Computed values

We ran EAM (force field) on PtAuAg2 (No. 25) and found that its conventional cell volume is 64.72 Å³, its number of formula units Z is 1 and its volume per atom is 16.18 Å³.
We ran r²SCAN on Mo2Rh5Pt5 (No. 12) and found that its conventional cell volume is 349.9 Å³ and its number of atoms in the cell is 24.
When MnInZrF9 (P3m1) is calculated with r²SCAN, the conventional cell volume (12 atoms) is 211.1 Å³ and the volume per atom is 17.59 Å³.
When Mg2ScNbO6 (No. 146) is calculated with r2SCAN+rVV10, the conventional cell volume (hexagonal axes, 30 atoms) is 328.2 Å³.